hybrid DFT (HSE06) run on C6H4BrHgNO2 (space group C2/c) finished: calculated bandgap energy = 4.07 eV
r2SCAN+rVV10 run on Pd2PtI6 (space group C2/m) finished: E_vac − E_CBM (monolayer) = 4.67 eV, layer thickness between outermost atomic planes = 3.31 Å, basal spacing of the crystal = 4.50 Å, minimum interlayer atom–atom distance = 3.45 Å
DFT (r2SCAN) run on Ca2ScZrAs4 (space group P2/m) finished: abs. cross section per particle volume (small sphere in water, 400–700 nm) = 19 μm²/μm³, abs. cross section per particle volume (small sphere in water, 700–1350 nm) = 8.2 μm²/μm³
hybrid DFT (HSE06) run on PbSnH2Cl8 (space group C2/m) finished: calculated bandgap energy = 3.97 eV
r2SCAN+SOC run on PrBi2O4Cl (space group P4/mmm), holes finished: peak thermoelectric power factor per relaxation time at 300 K for a thermopower magnitude of 100 μV/K or more = 14 ×10¹⁰ W/(m K² s)
r2SCAN+SOC run on La6WO12 (space group R-3), electrons (remark: The electrons are so heavy that they may hop rather than move in bands, which the calculation assumes) finished: S at carrier concentration 1e+18 cm⁻³ and T = 600 K = -773 μV K⁻¹, S at carrier concentration 1e+19 cm⁻³ and T = 600 K = -574 μV K⁻¹, S at carrier concentration 1e+20 cm⁻³ and T = 600 K = -375 μV K⁻¹, S at carrier concentration 1e+21 cm⁻³ and T = 600 K = -169 μV K⁻¹
hybrid DFT (HSE06) run on Nb3Ru (space group Fm-3m) (remark: doubtful: it includes the strain energy of another functional's geometry) finished: E_f = -0.29 eV/atom
r2SCAN+rVV10 run on Ba2ZrTe2S2 (space group I4/mmm) finished: DOS(EF) (with SOC) = 0.008 per eV per atom